First-principles data

ScNi3Ga2 (P6/mmm)
functional: DFT-r2SCAN
4p orbital population per Ga atom (occupied states): 2.6
occupied Ga 4p band centre relative to E<sub>F</sub>: -3.84 eV

NaBH4 (P42/nmc)
functional: HSEsol
remark: in the model cell's axes, which needn't be the real crystal's
single-crystal elastic constant C11: 43.9 GPa
single-crystal elastic constant C12: 8.3 GPa
single-crystal elastic constant C13: 12.5 GPa
single-crystal elastic constant C33: 47.4 GPa
single-crystal elastic constant C44: 9.8 GPa
single-crystal elastic constant C66: 8.7 GPa

ThCr2Si2-type Co<sub>2</sub>ScSi<sub>2</sub>
functional: DFT-r2SCAN
highest phonon energy ħω_max: 66 meV

rhombohedral LaOF, magnesium atom occupying a lanthanum lattice site (MgLa)
functional: r2SCAN with HSE06 band edges
remark: further charges may be stable
luminescence band width at 300 K for capture of an electron by the defect with charge 0: 0.75 eV

La<sub>2</sub>NaKBr<sub>8</sub> (P2/m, monoclinic)
functional: r2SCAN+rVV10
b-axis electron effective mass: 28 mₑ

Al<sub>4</sub>CuRh<sub>5</sub> (P4/mmm, tetragonal)
functional: DFT-r2SCAN
imaginary part of the dielectric constant due to interband transitions at 3 eV: 12
imaginary part of the dielectric constant due to interband transitions at 5 eV: 4.8

ZnPt<sub>4</sub>Sr<sub>2</sub>As<sub>3</sub> (P-4m2, tetragonal)
functional: DFT-r2SCAN
imaginary part of the dielectric constant due to interband transitions at 0.5 eV: 48
imaginary part of the dielectric constant due to interband transitions at 0.75 eV: 17
imaginary part of the dielectric constant due to interband transitions at 1 eV: 20
imaginary part of the dielectric constant due to interband transitions at 1.25 eV: 19
imaginary part of the dielectric constant due to interband transitions at 1.5 eV: 17
imaginary part of the dielectric constant due to interband transitions at 2 eV: 13

I-42d CuInS<sub>2</sub>(101) with a P31c Ge<sub>3</sub>N<sub>4</sub>(10-10) overlayer
functional: r2SCAN+rVV10 with HSE06 band edges
valence band offset ΔE<sub>v</sub> (positive if lower in the substrate): -2.01 eV
conduction band offset ΔE<sub>c</sub> (positive if lower in the substrate): 0.63 eV